DFT results

Calculations on V2CaO5 (Cmcm, #63) with Hartree-Fock yield a total magnetic moment per atom of 0.25 Bohr magnetons per atom. Calculations on conduction electrons in Ni3Ca2O8 (C2/m, #12) with r2SCAN+U + SOC (remark: The undoped crystal's own electrons and holes change the coefficient by 10 μV/K or more up to 10¹⁹ per cm³ at 900 K, and the second set's often at heavier doping and lower temperature too. Those values hang on the gap, and on giving electrons and holes the same relaxation time. HSE06 gives these bands a gap of 2.47 eV) yield a maximum PF/τ at room temperature of 19 ×10¹⁰ W/(m K² s), a maximum PF/τ at 600 K of 31 ×10¹⁰ W/(m K² s) and a maximum PF/τ at 900 K of 37 ×10¹⁰ W/(m K² s). Calculations on MoDyO4F (P21/c, #14) with r2SCAN yield a 5d-projected electron count per Dy site in the occupied bands of 1.1, a normalized first moment of the occupied Dy 5d projected density of states about the VBM of -2.97 eV, a 4d-projected electron count per Mo site in the occupied bands of 3.4, a normalized first moment of the occupied Mo 4d projected density of states about the VBM of -3.65 eV, a 2p-projected electron count per O site in the occupied bands of 4.7 and a normalized first moment of the occupied O 2p projected density of states about the VBM of -1.91 eV. Calculations on B2 AlY with r2SCAN yield an electronic DOS at the Fermi energy of 0.32 per eV per atom. Calculations on GaPt2Sc2 (Immm, #71) with r2SCAN yield an unscreened Drude plasma energy of 4.29 eV, a lowest of the three principal unscreened plasma energies of 2.44 eV, a lowest-energy plasmon of 12.84 eV, an αs (opaque sample) of 46 %, a VLT (10 nm film) of 35 % and a hyperbolic window width of 0.00 eV. With HSE06, we obtain for cobalt diboride (P63/mmc, #194) (remark: without LO-TO splitting) a highest Γ-point phonon frequency of 704 cm^-1. With r2SCAN, we obtain for Sr5LaZn6 (Cmmm) a formation energy from the elements of -0.20 eV atom⁻¹. With HSE06, we obtain for PtPuGeH (P-6m2, #187) a calculated band gap Eg of 0.00 eV. Calculations on PdMg7 (R-3m, #166) with r2SCAN yield an ε1 at 633 nm of -28 and an imaginary part of the relative permittivity at 633 nm of 19. Calculations on a neutral O-site vacancy (V_O) in Hf3Sr2O8 (C2/m, #12) (under oxygen-rich conditions) with r2SCAN yield an energy of formation of 6.94 eV. With r2SCAN, we obtain for Sn3PdRh4Sr2 (P-4m2, #115) an EFG tensor eigenvalue Vzz for Sr of 1.40 ×10²¹ V/m², a ηQ(Sr) of 0.73, an abs(CQ) for Sr of 10.3 MHz, a highest nuclear quadrupole resonance frequency of strontium of 1.65 MHz, an EFG tensor eigenvalue Vzz for Pd of 0.09 ×10²¹ V/m² and a ηQ(Pd) of 0.00. Calculations on Mo10MgAg6O33 (P1, #1) with r2SCAN+U yield an atomic volume of 13.7 Å3/atom. Calculations on BaNiC2O6 (R-3m, #166) with r2SCAN+U shifted to the HSE06 gap yield an ordinary index no at 589 nm (E ⊥ c) of 1.79 and a refractive index along the c axis at 589 nm of 1.59. With r2SCAN, we obtain for sodium trithiophosphate (Cmc21, #36) an elastic stiffness C44 of 12.5 GPa, an elastic stiffness C55 of 16.3 GPa and an elastic stiffness C66 of 8.6 GPa. Calculations on AlGa2ScN4 (Cmmm, #65) (+3% equibiaxial strain in (010)) with r2SCAN (remark: doubtful: two programs disagree under PBEsol) yield a frequency of the lowest Γ-point optical mode (negative values denote imaginary frequencies) of 111.7 cm^-1. Calculations on the (0001) face of lithium hexafluorobismuthate (R-3, #148) (terminated by a half layer of Li over 3 F) with r2SCAN yield a surface energy σ of 0.32 J m⁻².